Calculated properties

CsMgP (P4/nmm, #129) / PBEsol (remark: doubtful) / directional harmonic mean hole mass ⟨1/mh*⟩⁻¹ 0.837 m_0
ordered Cd0.2Mg0.6Zn0.2S0.2Te0.8 (Cm, #8) / r2SCAN / directional harmonic mean hole mass ⟨1/mh*⟩⁻¹ 0.518 m_0 / largest normal-mode wavenumber at the simulation cell's Brillouin-zone center 342.2 1/cm / enthalpy of mixing ΔH_mix from the Imm2 end members CdZn4STe4 and CdMg4STe4 0.267 meV per atom
Sr2SnS3 (C2/m, #12) / r2SCAN / directional harmonic mean hole mass ⟨1/mh*⟩⁻¹ 0.778 m_0 / relative energy vs. Immm ordering 10.62 meV per atom
ordered Mg0.8Hg0.2S (R3m, #160) / mTASK / directional harmonic mean hole mass ⟨1/mh*⟩⁻¹ 0.580 m_0
In2Zn2O5 (P-3m1, #164) / AM05 (remark: doubtful) / directional harmonic mean hole mass ⟨1/mh*⟩⁻¹ 1.701 m_0
α-germanium selenide, uniaxial [010] strain of +1.5% / r²SCAN+rVV10 (remark: doubtful) / directional harmonic mean hole mass ⟨1/mh*⟩⁻¹ 0.390 m_0
Li8TeS3 (Pm-3m) / LDA / directional harmonic mean hole mass ⟨1/mh*⟩⁻¹ 0.598 m_0
TaNb2Se6H3 (Cm, #8) / r²SCAN+rVV10 / directional harmonic mean hole mass ⟨1/mh*⟩⁻¹ 0.958 m_0
Sc2InAlN4 (Pm) / LAK (remark: doubtful) / directional harmonic mean hole mass ⟨1/mh*⟩⁻¹ 1.209 m_0
SrZn2Cl5F (Cm) / AM05 (remark: doubtful) / directional harmonic mean hole mass ⟨1/mh*⟩⁻¹ 3.008 m_0
ordered AlAs0.5Sb0.5 (P3m1, #156) / AM05 / directional harmonic mean hole mass ⟨1/mh*⟩⁻¹ 0.226 m_0
Ba3ZrTi2O9 (Amm2, #38), (001) biaxial strain, ε = +0.5% / AK13 (remark: doubtful) / directional harmonic mean hole mass ⟨1/mh*⟩⁻¹ 1.711 m_0
ordered In0.2Ga0.8P0.6As0.4 (R3m, #160) / r2SCAN / directional harmonic mean hole mass ⟨1/mh*⟩⁻¹ 0.194 m_0
ordered Sc0.6In0.2Al0.2N (R3m, #160), (10-10) biaxial strain, ε = -1.5% / r2SCAN / directional harmonic mean hole mass ⟨1/mh*⟩⁻¹ 0.664 m_0 / E(ε) − E(0) 7.680 meV per atom / average in-plane normal stress (+ tensile, − compressive) -7.281 GPa
Na2BaSrB2O6 (Cm), +2% biaxial strain in the (100) plane, other dimensions held / r2SCAN (remark: doubtful) / directional harmonic mean hole mass ⟨1/mh*⟩⁻¹ 2.523 m_0
Rb2CaPbBr6 (Fm-3m, #225), fixed Cs2CaPbBr6 cell / r2SCAN / directional harmonic mean hole mass ⟨1/mh*⟩⁻¹ 1.176 m_0